Simulation summary

AlGa2InS4Se2 (No. 1) was studied in DFT (LDA), where its cell volume (10 atoms) equals 224.6 Å³.
AgInNi2Sb (No. 156) was studied in WC, where its cell volume equals 84.85 Å³, its number of atoms in the cell equals 5 and its volume per atom equals 16.97 Å³.
NaO8Tc2Tl (No. 82) was studied in DFT-r2SCAN, where its cell volume equals 384.5 Å³, its number of formula units Z equals 2 and its volume per atom equals 16.02 Å³.
Within r2SCAN+rVV10, BaCa3Cu2Rh6 (No. 160) is found to have a cell volume (hexagonal axes) of 636.0 Å³ and a number of formula units Z of 3.
Within SevenNet-l3i5 (machine-learned potential), B3P2N (Cmc21) (remark: doubtful: it relaxed to a cell whose proportions differ from the given one's by over 8%) is found to have a cell volume (24 atoms) of 230.3 Å³.
Within r2SCAN+U+rVV10, Co10Ge3O16 (R-3m) is found to have a cell volume (hexagonal axes, 87 atoms) of 883.9 Å³.
Ba2H3In3Sn3Sr (No. 146) was studied in PBE0+SOC, where its cell volume (hexagonal axes) equals 936.1 Å³, its number of formula units Z equals 3 and its volume per atom equals 26.00 Å³.
Within DFT-PBE, AlLa2LuO6 (No. 6) is found to have a cell volume of 152.0 Å³, a number of atoms in the cell of 10 and a volume per atom of 15.20 Å³.
TiTa7 (P4/mmm) was studied in DFT-r2SCAN, where its cell volume equals 143.9 Å³ and its number of formula units Z equals 1.
C2TaW2 (No. 12) was studied in DFT-r2SCAN, where its cell volume (Z = 2) equals 119.1 Å³.
Within DFT-HSE06, Ni2Pd2W (No. 8) is found to have a cell volume (10 atoms) of 131.1 Å³.
Mo3SSe7W (No. 156) was studied in GFN1-xTB (tight binding) (remark: doubtful: it relaxed to a cell whose proportions differ from the given one's by over 8%), where its cell volume (12 atoms) equals 233.4 Å³ and its volume per atom equals 19.45 Å³.
Within DFT-r2SCAN, rhombohedral SbI3 (R-3) is found to have a cell volume (hexagonal axes) of 1065 Å³ and a number of atoms in the cell of 24.
Cu2In2S2Se3Zn (No. 8) was studied in DFT-r2SCAN, where its cell volume equals 456.2 Å³, its number of atoms in the cell equals 20 and its volume per atom equals 22.81 Å³.
Within PET-OMat-S (machine-learned potential), HgMg2Se6Zn3 (No. 156) is found to have a cell volume (12 atoms) of 310.6 Å³.
V2H (divanadium hydride) (No. 115) was studied in DFT-r2SCAN, where its cell volume (Z = 1) equals 29.07 Å³.
Sr2ZnIn4Ga3 (P-4m2) was studied in DFT-r2SCAN, where its cell volume (10 atoms) equals 246.2 Å³.
Within MACE-MPA-0 (machine-learned potential), AgO4PSr (No. 63) is found to have a cell volume of 411.0 Å³, a number of formula units Z of 4 and a volume per atom of 14.68 Å³.
Within r2SCAN+rVV10, CuOSeY (No. 123) is found to have a cell volume (Z = 4) of 263.7 Å³.
Within r2SCAN+rVV10, GdTe6V3 (No. 2) is found to have a cell volume (Z = 1) of 285.8 Å³.
Cu2SiTe3 (Cm) was studied in MACE-MPA-0 (machine-learned potential), where its cell volume (Z = 2) equals 321.7 Å³ and its volume per atom equals 26.80 Å³.
Within PET-OMAD-S (machine-learned potential), Lu4SSe3 (No. 221) is found to have a cell volume of 168.0 Å³ and a number of formula units Z of 1.
Within DFT-r2SCAN, BeMg2SSeTe (No. 8) is found to have a cell volume of 575.4 Å³ and a number of atoms in the cell of 24.
Within HSE06+D3(BJ), In2Ga2Se2STe (Cm) is found to have a cell volume of 422.2 Å³ and a number of atoms in the cell of 16.